Q: What does r2SCAN meta-GGA give for triclinic Hf3WN6 (space group P1)?
A: The volume of the conventional unit cell is 246.0 Å³ and the number of atoms in the cell is 20.

Q: What does r2SCAN meta-GGA give for tetragonal Ti3CuAu2 (space group P4/nmm)?
A: The volume of the conventional unit cell (12 atoms) is 191.2 Å³.

Q: What does r2SCAN meta-GGA give for tetragonal NaCd2GaS4 (space group I-42m)?
A: The volume of the conventional unit cell is 387.2 Å³, the number of atoms in the cell is 16 and the volume per atom is 24.20 Å³.

Task: estimate the r2SCAN meta-GGA result for Sr2Zr5N8 (space group C2/m).
Answer: volume of the conventional unit cell 436.5 Å³, number of atoms in the cell 30 and volume per atom 14.55 Å³

Q: What does r2SCAN meta-GGA give for monoclinic Gd12Ta3VO28 (space group C2/m)?
A: The volume of the conventional unit cell (88 atoms) is 1177 Å³ and the volume per atom is 13.37 Å³.

Task: estimate the DFT-LDA result for B2 CoAl.
Answer: volume of the conventional unit cell 21.85 Å³, number of formula units Z 1 and volume per atom 10.93 Å³

Q: What does SevenNet-0 (machine-learned potential) give for orthorhombic RuNbO4 (space group Cmmm)?
A: The volume of the conventional unit cell (Z = 2) is 139.1 Å³ and the volume per atom is 11.59 Å³.

Q: What does r²SCAN+D4 give for monoclinic (HF)3(NF3) (space group P21)?
A: The volume of the conventional unit cell (Z = 2) is 221.4 Å³.

Task: estimate the r2SCAN meta-GGA result for monoclinic Cs2ZnGe3S8 (space group P21/c) (remark: it relaxed far from the starting structure).
Answer: volume of the conventional unit cell (Z = 4) 1616 Å³

Task: estimate the DFT (PBEsol) result for Sr2Rh4NiP3 (space group P-4m2).
Answer: volume of the conventional unit cell (10 atoms) 163.6 Å³

Task: estimate the DFT (PBE) result for hexagonal K3Sb (space group P63/m).
Answer: volume of the conventional unit cell 421.3 Å³ and number of atoms in the cell 8

Q: What does HSE06 hybrid DFT give for rhombohedral HgSiF6 (space group R-3)?
A: The volume of the conventional unit cell (hexagonal axes) is 324.1 Å³ and the number of atoms in the cell is 24.